{"compound": "SnGe3Se3Te", "space_group": "Amm2, No. 38", "system": "+2% biaxial strain in (100), no Poisson relaxation", "method": "HSE06 hybrid DFT", "avg. NN distance r_NN [Å]": 2.686, "shortest Se–X distance (X in the first shell) [Å]": 2.553, "d_max from Se to its first coordination shell [Å]": 3.502}
{"compound": "(010) Cd4HgS3Se2 surface", "space_group": "R3m, No. 160", "system": "6.3 Å slab", "method": "r2SCAN meta-GGA", "avg. NN distance r_NN [Å]": 2.528, "distance between the top and bottom atomic planes of the slab [Å]": 4.735, "minimum nearest-neighbour distance [Å]": 2.464}
{"compound": "La2AsTe", "space_group": "P4/mmm, No. 123", "system": "in the La2AsSe lattice", "method": "r2SCAN meta-GGA", "avg. NN distance r_NN [Å]": 3.069, "average distance from the Te site to its 6 nearest neighbors [Å]": 3.074}
{"compound": "(110) IrCoCuAl surface", "space_group": "F-43m, No. 216", "system": "8.2 Å slab", "method": "r2SCAN meta-GGA", "avg. NN distance r_NN [Å]": 2.489, "distance between the top and bottom atomic planes of the slab [Å]": 6.654, "minimum nearest-neighbour distance [Å]": 2.460}
{"compound": "(110) Fe2CoPd3 surface", "space_group": "P4/mmm, No. 123", "system": "3.7 Å slab", "method": "r2SCAN meta-GGA", "avg. NN distance r_NN [Å]": 2.555, "distance between the top and bottom atomic planes of the slab [Å]": 1.924, "minimum nearest-neighbour distance [Å]": 2.488}
{"compound": "(010) CsCNSe surface", "space_group": "Pnma, No. 62", "system": "12.7 Å slab", "method": "r2SCAN meta-GGA", "avg. NN distance r_NN [Å]": 1.834, "distance between the top and bottom atomic planes of the slab [Å]": 9.793, "minimum nearest-neighbour distance [Å]": 1.181}
{"compound": "Mn3Ga2Al", "space_group": "Cmmm, No. 65", "system": "+1.5% shear deformation between [010] and [001]", "method": "r2SCAN meta-GGA", "avg. NN distance r_NN [Å]": 2.638, "shortest Ga–X distance (X in the first shell) [Å]": 2.632, "d_max from Ga to its first coordination shell [Å]": 2.710}
{"compound": "CeAgCd", "space_group": "P-62m", "system": "on the lattice of CeCuCd", "method": "DFT (PBEsol)", "avg. NN distance r_NN [Å]": 2.824, "average distance from the Ag site to its 9 nearest neighbors [Å]": 2.885}
{"compound": "Ruddlesden-Popper Ba2SnO4", "space_group": "I4/mmm", "system": "+2% uniaxial strain along [110], other dimensions held", "method": "HSE06 hybrid DFT", "avg. NN distance r_NN [Å]": 2.237, "shortest Sn–X distance (X in the first shell) [Å]": 2.057, "d_max from Sn to its first coordination shell [Å]": 2.098}
{"compound": "Pb4SSeTe2", "space_group": "Imma", "system": "+1.5% shear strain between [010] and [001]", "method": "r2SCAN meta-GGA", "avg. NN distance r_NN [Å]": 3.097, "shortest S–X distance (X in the first shell) [Å]": 3.040, "d_max from S to its first coordination shell [Å]": 3.050}
{"compound": "CdGeAs2", "space_group": "I-42d, No. 122", "system": "in the ZnGeAs2 lattice", "method": "r2SCAN meta-GGA", "avg. NN distance r_NN [Å]": 2.406, "average distance from the Cd site to its 4 nearest neighbors [Å]": 2.536}
{"compound": "(010) Ni7Zn3 surface", "space_group": "C2/m, No. 12", "system": "5.4 Å slab", "method": "DFT (PBEsol)", "avg. NN distance r_NN [Å]": 2.419, "distance between the top and bottom atomic planes of the slab [Å]": 3.744, "minimum nearest-neighbour distance [Å]": 2.392}
{"compound": "Ni6CoSi7", "space_group": "P4/mmm, No. 123", "system": "-1.5% biaxial strain in (100), no Poisson relaxation", "method": "r2SCAN meta-GGA", "avg. NN distance r_NN [Å]": 2.379, "shortest Ni–X distance (X in the first shell) [Å]": 2.371, "d_max from Ni to its first coordination shell [Å]": 2.414}
{"compound": "NbV2W9", "space_group": "Immm, No. 71", "system": "+3.6% shear deformation between [010] and [001]", "method": "r2SCAN meta-GGA", "avg. NN distance r_NN [Å]": 2.661, "shortest W–X distance (X in the first shell) [Å]": 2.643, "d_max from W to its first coordination shell [Å]": 3.209}
{"compound": "CaZnSi", "space_group": "C2/m, No. 12", "system": "in the CaZnAl lattice", "method": "r2SCAN meta-GGA", "avg. NN distance r_NN [Å]": 2.734, "average distance from the Si site to its 4 nearest neighbors [Å]": 2.626}
{"compound": "CaLa2Ni2", "space_group": "Cmmm", "system": "(110) surface, 12.1 Å film", "method": "r2SCAN meta-GGA", "avg. NN distance r_NN [Å]": 2.767, "distance between the top and bottom atomic planes of the slab [Å]": 10.71, "minimum nearest-neighbour distance [Å]": 2.486}